{"formula": "SrAlB2O6", "sg": "R-3", "case": "under an applied pressure of 4 GPa", "xc": "r2SCAN", "lattice parameter a [Å]": 4.858, "c lattice constant [Å]": 15.33, "density [g cm⁻³]": 3.692, "average nearest-neighbor distance [Å]": 1.533, "shortest Sr–neighbor distance in the first coordination shell [Å]": 2.601, "first-shell Sr bond distance (max.) [Å]": 2.601}